Computed values

Within r²SCAN+rVV10, C13H9N3O2 in P21 is found to have a volume of 9 Å³ per atom. Sn substituting for Ga (site 2 of 3) in Sr2Rh3PtGa4 in P-4m2 (1 in 16) was studied in DFT-PBEsol, where its mean density of states in a window of roughly ±0.4 eV centred on E$_{F}$ equals 0.422 states/eV per atom. CaCrO4 in Cmcm was studied in hybrid DFT (HSE06), where its electronic dielectric constant equals 3.01, its refraction index equals 1.74, its linear birefringence equals 0.065, its reflectance R (hν < E$_{g}$) equals 0.072 and its clamped-ion polarisability equals 8.73 Å³ per formula unit. Within r²SCAN+rVV10, C6H4AgN5 in P-1 is found to have an average partial charge on silver by Bader partitioning of 0.65 e, an average partial charge on carbon by Bader partitioning of 0.35 e, an average partial charge on nitrogen by Bader partitioning of -0.62 e and an average partial charge on hydrogen by Bader partitioning of 0.09 e.